First-principles data

HSE run on AgSCN (10-1) (#15), terminated by a half layer of Ag2N2, with C beneath, from the bulk band edges finished: CBM depth below vacuum = 2.71 eV